r2SCAN+rVV10 run on MgSe (R3m) finished: mean phonon frequency (Mg) = 251 cm-1, mean phonon frequency (Se) = 134 cm-1
DFT-r2SCAN run on Ba4MnGa2S6F4 (Cmce) finished: mean phonon frequency (Ba) = 98 cm-1, mean phonon frequency (Mn) = 123 cm-1, mean phonon frequency (Ga) = 186 cm-1, mean phonon frequency (S) = 226 cm-1, mean phonon frequency (F) = 221 cm-1